Crystal, Symmetry, Method, Lightness (L*), CIELAB red-green coordinate a*, CIE b*, CIELAB chroma
hexagonal LiCaPb, "P6̄m2, No. 187", r²SCAN, 76, -7, -4, 8
cubic SrCu₃Rh₄O₁₂, "Im3̄, No. 204", r²SCAN+U, 66, -3, -2, 4
tetragonal Hf₄MnPd, "P4/mmm, No. 123", r²SCAN, 79, -1, 7, 7
orthorhombic Ir₂PdAl₈, "Immm, No. 71", r²SCAN, 79, 0.00, 5, 5
rhombohedral ScNbZn₁₇, "R3m, No. 160", r²SCAN, 79, 1, -1, 1
rhombohedral Y₈C₃NS₄, "R3̄m, No. 166", r²SCAN, 60, -1, 2, 2
tetragonal Rh₃PdAl₄, "P4/mmm, No. 123", r²SCAN, 75, 2, 10, 10
monoclinic Ag₃Au₇Zn₂, "P2/m, No. 10", r²SCAN, 89, 1, 14, 14
monoclinic Pd₄AgBi, "C2/m, No. 12", r²SCAN, 81, 1, 6, 6
tetragonal Pd₂PtSn, "P4/mmm, No. 123", r²SCAN, 85, -1, 3, 3
monoclinic BaPtBr₅, "C2/c, No. 15", r²SCAN+rVV10, 57, 9, 8, 13
orthorhombic Pd₂IrTe₂, "Ibam, No. 72", r²SCAN, 78, -2, 4, 5
monoclinic ordered Sr₀.₅Ca₀.₅YSe₂, "P2/m, No. 10", r²SCAN+rVV10, 34, 27, -4, 28
tetragonal MoPt₆Ga, "P4/mmm, No. 123", r²SCAN, 83, -1, -1, 1
MgAu3Zn2, Cmmm, r²SCAN, 89, -1, -5, 5
PrCu4Al8, I4/mmm, r²SCAN, 83, 1, -2, 3
trigonal ZrTa₄Nb, "P3̄m1, No. 164", r²SCAN, 71, 19, 0.00, 19
monoclinic TlTi₅Se₈, "C2/m, No. 12", r²SCAN, 63, 4, -1, 4
Sc3Pd4Ga2, C2/m, r²SCAN, 71, 9, 1, 9
hexagonal ZrZn₂, "P6₃/mmc, No. 194", r²SCAN, 74, 1, 0.00, 1
orthorhombic Nb₂RhIr₃, "Cmmm, No. 65", r²SCAN, 83, 1, -1, 2
orthorhombic TaNb₁₂Sb₃, "Pmmm, No. 47", r²SCAN, 81, 1, 2, 2
orthorhombic TaRhPt₂, "Amm2, No. 38", r²SCAN, 80, 0.00, 0.00, 1
monoclinic Mg₅Zr, "C2/m, No. 12", r²SCAN, 85, 1, -3, 3